Computed values

compound  symmetry  functional  volume of the conventional unit cell (hexagonal axes) [Å³]  number of formula units Z
PuB2C  R-3m  DFT (PBEsol)  391.7  9